DFT results

Q: What does LDA+SOC give for a sheet of BiSbTe2Se (R3m) (2 layers) (remark: doubtful: it includes the strain energy of another functional's geometry)?
A: The cleavage energy is 0.38 J/m2.